Cu5AuAg2 in Imma by DFT (PBEsol) → unit cell volume 430.3 Å³, number of formula units Z 4, volume per atom 13.45 Å³
IrRu2Ti3 in P4/mmm by DFT (PBEsol) → unit cell volume (Z = 1) 85.66 Å³
SnCdK2S4 in I-42m by HSEsol → unit cell volume 397.3 Å³, number of atoms in the cell 16
URu6P4 in P-6m2 by r2SCAN meta-GGA → unit cell volume (Z = 1) 153.7 Å³, volume per atom 13.97 Å³
AuTa in Cmme by r2SCAN meta-GGA → unit cell volume 140.8 Å³, number of atoms in the cell 8
full-Heusler AlVMn2 by PET-OMat-S (machine-learned potential) → unit cell volume 196.7 Å³, number of atoms in the cell 16
Ga2AlK3O6 in C2/m by CAM-B3LYP → unit cell volume 282.0 Å³, number of atoms in the cell 24, volume per atom 11.75 Å³
HgLi2SiSe4 in Fmm2 by PET-OMAD-S (machine-learned potential) → unit cell volume 752.4 Å³, number of formula units Z 4
PbKGeO3F in P-6m2 by HSE06 hybrid DFT → unit cell volume (Z = 1) 138.5 Å³
Al5PSb4 in R3m by DFT-LDA → unit cell volume (hexagonal axes) 810.4 Å³, number of atoms in the cell 30
SnIn2ZnSb4 in I-42m by r2SCAN meta-GGA → unit cell volume (Z = 2) 534.1 Å³
MoV2N3 in R32 by HSE06 hybrid DFT → unit cell volume (hexagonal axes) 158.8 Å³, number of atoms in the cell 18
RbBO2 in R-3c by vdW-DF-cx → unit cell volume (hexagonal axes) 1151 Å³, number of atoms in the cell 72
ScHf6Sn2N6 in R-3m by r2SCAN meta-GGA → unit cell volume (hexagonal axes) 624.1 Å³, number of atoms in the cell 45, volume per atom 13.87 Å³
cubic ZrSrO3 in Pm-3m by MACE-MPA-0 (machine-learned potential) → unit cell volume 73.90 Å³, number of formula units Z 1, volume per atom 14.78 Å³
Os4EuB4 in P4_2/n by r2SCAN meta-GGA → unit cell volume 229.0 Å³, number of formula units Z 2
NH4Cl5 in I-42m by optB86b-vdW → unit cell volume (Z = 2) 384.8 Å³
SnCuScS3 in P2_1/m by DFT (PBEsol) → unit cell volume (Z = 2) 226.0 Å³
Cd2ICl3 in Cm by vdW-DF3-opt1 → unit cell volume 665.2 Å³, number of formula units Z 4, volume per atom 27.72 Å³
FeBaSi in P6_3/mmc by r2SCAN meta-GGA → unit cell volume (6 atoms) 158.4 Å³
NiHfGeSi in P4/nmm by OFR2 → unit cell volume 120.7 Å³, number of formula units Z 2
CdSeO4 in Pmn2_1 by r2SCAN meta-GGA → unit cell volume 162.4 Å³, number of atoms in the cell 12
Ti3HfO8 in Immm by SevenNet-l3i5 (machine-learned potential) → unit cell volume 268.7 Å³, number of atoms in the cell 24
Ca2LaAgS4 in P2/m by DFT (PBEsol) → unit cell volume (Z = 1) 181.1 Å³